Calculated properties

K₂NaSbSeS₃ (Cm) by r2SCAN+rVV10 -> theoretical band gap 2.28 eV
MgZn7Se8 (F-43m), holes by r2SCAN with spin–orbit coupling -> Seebeck coefficient at 600 K (doping 1e+18 per cm³) 615 μV/K, Seebeck coefficient at 600 K (doping 1e+19 per cm³) 418 μV/K, Seebeck coefficient at 600 K (doping 1e+20 per cm³) 230 μV/K, Seebeck coefficient at 600 K (doping 1e+21 per cm³) 91 μV/K
Fe₅Co₃B₈ (Cm) by PET-OMat-S (machine-learned potential) -> energy of formation -0.36 eV per atom
delafossite CuTaN2 (R-3m), (01-18) surface, ending in N over CuTa, from the bulk band edges by HSE06 hybrid DFT -> surface ionization energy 5.62 eV
YMgAlSe₄ (Imma) by r2SCAN+rVV10 -> bulk over shear modulus 2.27, longitudinal sound speed 4.91 km/s, transverse sound speed 2.59 km/s, mean sound speed 2.89 km/s, Debye temperature 296 K, minimum lattice thermal conductivity 0.66 W/(m K)
ScGa (Cmmm) by r2SCAN meta-GGA -> states at the Fermi level per eV per atom of its element (Sc 3d) 0.62, states at the Fermi level per eV per atom of its element (Ga 4s) 0.029, states at the Fermi level per eV per atom of its element (Ga 4p) 0.18
Cu₈Ga₇BO₁₆ (P1) by DD-r2SCANH with spin-orbit coupling -> theoretical band gap 1.95 eV
Ta3Ir3Cu4 (P3m1) by MACE-MPA-0 (machine-learned potential) -> shear modulus (Hill average) 53.98 GPa, Young's modulus (Hill average) 147.4 GPa, elastic constant C11 288.9 GPa, elastic constant C12 191.2 GPa, elastic constant C13 98.87 GPa, elastic constant C33 296.5 GPa
ScCu₄ (I4/m) by r2SCAN meta-GGA -> field gradient Vzz (Sc) -1.73 ×10²¹ V/m², field gradient's asymmetry (Sc) 0.00, quadrupole coupling size (Sc) 9.22 MHz, highest NQR line (Sc) 1.98 MHz, field gradient Vzz (Cu) -2.10 ×10²¹ V/m², field gradient's asymmetry (Cu) 0.39
SrLaAlS₄ (P2₁/m) by r2SCAN meta-GGA -> electron mass (at 11° from c) 0.53 m_e, electron mass (along b) 0.71 m_e, electron mass (at 11° from the normal to the bc plane) 0.86 m_e
Ce₂Ge₃O₉ (P1̄) by r2SCAN+U shifted to the HSE06 gap -> refractive index at 589 nm (at 30° from b) 1.90, refractive index at 589 nm (at 31° from a) 1.93, refractive index at 589 nm (at 18° from c) 1.94
MgSc4S5 (I4/m) by r2SCAN meta-GGA -> permittivity at 633 nm (ε1) -4.5, permittivity at 633 nm (ε2) 2.3